HSE06+SOC gives hole-type charge carriers in BaVO₂(AsO₄) (space group P2₁/c) a (S²σ/τ)_max at room temperature of 11 ×10¹⁰ W/(m K² s) and a (S²σ/τ)_max at T = 600 K of 11 ×10¹⁰ W/(m K² s).
r2SCAN+rVV10 shifted to the HSE06 gap predicts that ScAs₃S₆ (space group P2₁/m) has a RI at 589 nm (vibration direction 33° from a) of 3.23, a refractive index n along [010] at λ = 589 nm of 4.00 and a n(589 nm) at 45° from c of 4.04.
PET-OMat-S (machine-learned potential) predicts that strontium hafnate (space group R3̄) has an average κL at room temperature of 6.457 W/mK, a lattice thermal conductivity κ⊥ (normal to c) at room temperature of 7.274 W/mK, a c-axis component of the lattice thermal conductivity tensor at room temperature of 4.822 W/mK and an isotopically pure lattice thermal conductivity κ_pure at room temperature, averaged over x, y and z of 6.474 W/mK. Experiment gives SrHfO3 (orthorhombic perovskite, Pnma) a thermal conductivity of 4.54 W/(m K) (ceramic, 298 K, 91% dense, laser flash) and a thermal conductivity of 5.2 W/(m K) (ceramic, 298 K, corrected to 100% density).
r2SCAN gives ScTiSbO6 (space group P-31c) a mass-specific isochoric heat capacity at 298 K of 0.531 kJ/(kg K).